Simulation summary

When Ba₃O₂Cl₂ (space group C2/m) is calculated with r2SCAN+rVV10, the cell volume V is 418.0 Å³ and the number of formula units Z is 2. We ran r2SCAN+rVV10 on C4H4N2 (space group Pnnm) and found that its cell volume V is 189.6 Å³ and its number of atoms in the cell is 20. When Pd₂Ni₂GeSi (space group P4mm) is calculated with DFT-PBEsol, the cell volume V is 77.09 Å³, the number of formula units Z is 1 and the volume per atom is 12.85 Å³. When SrAgPb (space group P-62m) is calculated with HSE12s, the cell volume V is 260.1 Å³ and the number of formula units Z is 3. We ran r2SCAN+rVV10 on Cs₃RbTaO₄ (space group Ima2) and found that its cell volume V (36 atoms) is 1211 Å³ and its volume per atom is 33.64 Å³. When VCuSi₂ (space group C2) is calculated with DFT-r2SCAN, the cell volume V (Z = 6) is 297.4 Å³ and the volume per atom is 12.39 Å³. We ran r2SCAN+rVV10 on AcCdSnH (space group P3m1) and found that its cell volume V is 92.56 Å³ and its number of formula units Z is 1. We ran DFT-PBE on CaCuOSe (space group Pmmm) and found that its cell volume V (4 atoms) is 76.17 Å³. When SrAlN (space group P4/nmm) is calculated with DFT-r2SCAN, the cell volume V (6 atoms) is 112.3 Å³. When MgY2SnN4 (space group I-42m) is calculated with HSE12s, the cell volume V is 255.2 Å³ and the number of formula units Z is 2. When MgZnSc₄Se₈ (space group F-43m) is calculated with DFT-PBEsol, the cell volume V is 1329 Å³ and the number of formula units Z is 4. When PbGeCO (space group P3m1) is calculated with DFT-r2SCAN, the cell volume V is 66.01 Å³ and the number of atoms in the cell is 4. We ran r2SCAN+rVV10 on RbNaSnTe₅ (space group I4/mcm) and found that its cell volume V (32 atoms) is 1067 Å³. When PtGe (space group F-43m) is calculated with DFT-PBEsol (remark: doubtful), the cell volume V (Z = 4) is 171.1 Å³. When TiTaMo₂ (space group P4/mmm) is calculated with revPBE, the cell volume V (Z = 1) is 66.49 Å³ and the volume per atom is 16.62 Å³. When BaCuAlSi2 (space group I-4m2) is calculated with DFT-HSE06, the cell volume V is 198.5 Å³, the number of formula units Z is 2 and the volume per atom is 19.85 Å³. When TaAl3 (space group P4/mmm) is calculated with DFT-r2SCAN, the cell volume V is 65.62 Å³ and the number of atoms in the cell is 4. When MgCdSSe (space group P4/mmm) is calculated with DFT-r2SCAN, the cell volume V is 82.43 Å³ and the number of formula units Z is 1. We ran MACE-MPA-0+D3(BJ) (machine-learned potential) on RhTeCl (space group C2/m) and found that its cell volume V (12 atoms) is 274.1 Å³ and its volume per atom is 22.84 Å³. We ran rVV10 on LuIr₂ (space group Fd-3m) and found that its cell volume V is 435.8 Å³ and its number of atoms in the cell is 24. When VTa₂Nb₂ (space group P-1) is calculated with DFT-HSE06, the cell volume V (Z = 1) is 85.47 Å³ and the volume per atom is 17.09 Å³. We ran DFT-r2SCAN on FrSnTe3 (space group P-1) and found that its cell volume V is 457.6 Å³ and its number of atoms in the cell is 10. We ran DFT-r2SCAN on CsSnSb (space group P3m1) and found that its cell volume V (Z = 1) is 125.1 Å³. We ran r2SCAN+D3(BJ) on ordered In₀.₅Ga₀.₅S₀.₅Te₀.₅ (space group P-3m1) and found that its cell volume V is 224.7 Å³ and its number of atoms in the cell is 8. We ran DFT-HSE06 on MgZn4HgO6 (space group C2) and found that its cell volume V (Z = 2) is 251.9 Å³. We ran r2SCAN+U on Ca₃MoO₆ (space group Ia-3) and found that its cell volume V is 1092 Å³ and its number of formula units Z is 8. When YScCuAg (space group P4mm) is calculated with PET-MAD-S 1.6 (machine-learned potential), the cell volume V is 81.41 Å³ and the number of formula units Z is 1. We ran DFT-r2SCAN on A15 V3As (space group Pm-3n) and found that its cell volume V is 104.5 Å³, its number of formula units Z is 2 and its volume per atom is 13.06 Å³. When Mn₂Ni₄AlSi (space group P4/mmm) is calculated with DFT-r2SCAN, the cell volume V (Z = 1) is 93.36 Å³. When V₃Fe₅ (space group R32) is calculated with DFT-r2SCAN (remark: doubtful), the cell volume V (hexagonal axes) is 294.8 Å³, the number of atoms in the cell is 24 and the volume per atom is 12.28 Å³. We ran r2SCAN+U on 2H-strontium cobaltite and found that its cell volume V (10 atoms) is 119.0 Å³. When Ba₃Al₂Si₄ (space group C2/m) is calculated with DFT-r2SCAN, the cell volume V (18 atoms) is 470.9 Å³.